Q: What does SevenNet-l3i5 (machine-learned potential) give for VAu (space group P2/m)?
A: The G_Hill is 32.06 GPa, the VRH Young's modulus is 90.37 GPa, the ν (Hill average) is 0.409, the polycrystalline longitudinal elastic wave velocity vl is 4.003 km s⁻¹, the transverse acoustic velocity vT in polycrystalline form is 1.569 km s⁻¹ and the θD from elastic constants is 211.0 K.

Task: estimate the PET-OMat-S (machine-learned potential) result for Ag₃RuSc₄ (space group P4/mmm).
Answer: G_Hill 35.75 GPa, VRH Young's modulus 94.65 GPa, elastic modulus C11 136.2 GPa, elastic modulus C12 67.53 GPa, elastic modulus C13 71.78 GPa and elastic modulus C33 112.7 GPa